DFT results

At the r²SCAN level, Y8SiSe3S3 (R-3m) shows an energy above hull of 14 meV/atom, a cohesive energy of 5.48 eV/atom, a states at Fermi level of 0.38 per eV per atom, an unenhanced Sommerfeld coefficient of 13.3 mJ/(mol K²) and a density of 4.93 g/cm³.
According to PBEsol+DMFT, MoPt2Al4 (R-3m, rhombohedral) has an electronic heat capacity coefficient γ of 13.454 mJ/(mol K²).
According to r²SCAN, Ho2BiO2 (I4/mmm, tetragonal) (remark: 4f levels left out) has an energy above hull of 0.0 meV/atom, a states at Fermi level of 0.11 per eV per atom, an unenhanced Sommerfeld coefficient of 1.35 mJ/(mol K²), a density of 9.61 g/cm³ and a formation energy with spin-orbit coupling of -2.986 eV/atom.
According to r²SCAN, Hf6ZrAl (Amm2, orthorhombic) has an energy above hull of 74 meV/atom, a cohesive energy of 6.00 eV/atom, a states at Fermi level of 0.90 per eV per atom, an unenhanced Sommerfeld coefficient of 17.04 mJ/(mol K²), a density of 11.47 g/cm³ and a formation energy with spin-orbit coupling of -0.074 eV/atom.
At the r2SCAN+rVV10 level, HfBi2 (Fmmm, orthorhombic) shows an energy above hull of 53 meV/atom, a cohesive energy of 4.09 eV/atom, a states at Fermi level of 0.50 per eV per atom, an unenhanced Sommerfeld coefficient of 3.54 mJ/(mol K²), a density of 11.73 g/cm³ and a formation energy with spin-orbit coupling of -0.149 eV/atom.
According to r²SCAN, Ba3Ca4 (I4/mmm) has an energy above hull of 22 meV/atom, a cohesive energy of 2.04 eV/atom, a states at Fermi level of 0.72 per eV per atom, an unenhanced Sommerfeld coefficient of 11.90 mJ/(mol K²) and a density of 2.56 g/cm³.
According to r²SCAN, Ti4GaC3 MAX phase has an isochoric heat capacity (50 K) of 15.2 J/(mol K), an isochoric heat capacity (100 K) of 50.4 J/(mol K), an isochoric heat capacity (200 K) of 111.2 J/(mol K), an isochoric heat capacity (298 K) of 146.4 J/(mol K), an isochoric heat capacity (600 K) of 183.2 J/(mol K) and an isochoric heat capacity (1000 K) of 193.6 J/(mol K).
According to r2SCAN+rVV10, Si26.1B8.7O65.2 glass (remark: a learned potential made the glass; the cells have voids) has a vibrational entropy at 300 K of 1.67 k_B per atom and a zero-point energy of 111 meV/atom.